Computed values

Ti3TaNb4 (space group Immm, orthorhombic) by r2SCAN -> shear modulus of elasticity 26.5 GPa, Young's modulus of elasticity 74.9 GPa, Poisson's ratio (μ) 0.41, calculated density 8.15 g/cc, hydrostatic bulk modulus 147 GPa, universal elastic anisotropy (AU) 1.4
ordered Cd0.6Hg0.4S0.2Te0.8 (space group Imm2, orthorhombic) by r2SCAN -> lowest Γ-point phonon frequency excluding acoustic modes (imaginary reported as negative) 15.98 cm-1, average κL at 300 K 0.910 W/mK, average lattice thermal conductivity of the isotopically pure crystal at 300 K 0.915 W/mK
Ti4Co3Ir (space group R-3m) by r2SCAN -> DOS(EF) 0.68 per eV per atom
RbMgInBr6 (space group P-31c, trigonal) by r²SCAN+rVV10 -> energy above the convex hull 25 meV atom⁻¹, cohesive energy (E_coh) 3.03 eV/atom, calculated density 3.77 g/cc
Ba3AgAs4 (space group Immm) by r²SCAN+rVV10 -> Re(ε) at 633 nm 5.0, imaginary part of the dielectric function at 633 nm 10
Sr2BiPtO6 (space group C2/m, monoclinic) by r2SCAN -> energy above the convex hull 61 meV atom⁻¹, cohesive energy (E_coh) 4.66 eV/atom, calculated density 7.51 g/cc, formation energy with SOC -1.756 eV/atom
Y2S (space group P-3m1, trigonal) by r²SCAN+rVV10 -> ΔEf -1.51 eV/atom
double perovskite Ba2ScSbO6 by r2SCAN -> barium electric field gradient (Vzz) 0.00 ×10²¹ V/m², scandium electric field gradient (Vzz) 0.00 ×10²¹ V/m², antimony electric field gradient (Vzz) 0.00 ×10²¹ V/m², oxygen electric field gradient (Vzz) 8.00 ×10²¹ V/m², oxygen electric field gradient (EFG) asymmetry parameter 0.00, modulus of the oxygen nuclear quadrupole coupling e²Qq/h 4.95 MHz
FeIn2TeO8 (space group Cmmm, orthorhombic), T/K = 300 by r²SCAN+U -> frequency at 50% cumulative lattice thermal conductivity 90 cm-1, frequency at 90% cumulative lattice thermal conductivity 207 cm-1
P-6m2 WC(10-10) on P-3m1 Rb2PtC2(10-10) by r²SCAN+rVV10 with HSE06 band edges (remark: this method failed a lab check: a barrier's change between two metals on one substrate) -> n-SBH 1.39 eV, p-SBH 0.10 eV
ordered Ta0.5Nb0.5Ru2Co (space group P4/mmm, tetragonal), neutral Ta-on-Nb antisite defect, 32-atom cell, μi = μi(pure element) by HSE06 (remark: doubtful: it includes the strain energy of another functional's geometry) -> defect formation energy -0.26 eV
InNb(PO4)2(SO4) (space group Cc, monoclinic) by r²SCAN shifted to the HSE06 gap -> n (E ∥ b, λ = 589 nm) 1.73, 589 nm refractive index for polarization 14° off the c-axis 1.74, refractive index for 589 nm light polarised at an angle of 46° to the a-axis 1.78